First-principles data

Calculations on MnFeCo20Ni2 (space group Amm2, #38) with SevenNet-0 (machine-learned potential) yield a unit cell volume (Z = 2) of 513.6 Å³ and a volume per atom of 10.70 Å³.
With LDA, we obtain for WRh3 (space group Pm-3m, #221) a unit-cell volume (4 atoms) of 54.74 Å³.